DFT results

Ca₃Mn₂N₂F₄ (R-3m) by DFT-r2SCAN => total magnetic moment per formula unit 0.00 μB
Ga₂S₃ (C222₁) by r2SCAN+rVV10 => total magnetic moment 0.00 μB/formula unit
LiCaAs (Pnma) by optB86b-vdW => total spin moment 0.00 μB/formula unit
Cs₅KAsI₃ (P2₁/m) by DFT-r2SCAN => net magnetic moment per formula unit 0.00 μB
L10 CoNi by DFT-r2SCAN => net moment 2.6 μB/formula unit
LuTaP2 (P63/mmc) by DFT-r2SCAN => net moment per formula unit 0.00 μB
InAs3Se6 (P21/m) by r2SCAN+rVV10 => magnetic moment 0.00 μB per formula unit
TaW₂B₃ (Cmcm) by DFT-r2SCAN => magnetic moment 0.00 μB per formula unit